First-principles data

Pd₄CuSn intermetallic (C2/m) | r²SCAN | B0 164 GPa
Zr5In3 (Cmmm) | optPBE-vdW | mean atomic volume 22.6 Å^3/atom